m-HfO$_2$, copper-tin pair (Cu$_\text{i}$–Sn$_\text{Hf}$) / PBE0 / binding energy (positive if they attract) (Sn_Hf(0) + Cu_i(+3) → Sn_Hf–Cu_i(+3)): 0.13 eV / binding energy (positive if they attract) (Sn_Hf(0) + Cu_i(+2) → Sn_Hf–Cu_i(+2)): 0.11 eV / binding energy (positive if they attract) (Sn_Hf(0) + Cu_i(+1) → Sn_Hf–Cu_i(+1)): 0.09 eV / binding energy (positive if they attract) (Sn_Hf(-2) + Cu_i(+1) → Sn_Hf–Cu_i(-1)): 0.91 eV
α-GaN, fluorine-lithium pair (F$_\text{i}$–Li$_\text{Ga}$) / DFT-HSE06 (remark: Li_Ga–F_i can rearrange into a lower defect; F_i can rearrange into a lower defect) / binding energy (positive if they attract) (Fermi level at mid-gap): 0.79 eV / binding energy (positive if they attract) (Fermi level at the conduction band's bottom): -0.55 eV